Computed values

r²SCAN predicts that MgPtZn4 [P6/mmm] has a width of hyperbolic range of 0.00 eV and a mean interband ε2 from 800 to 2500 nm of 37.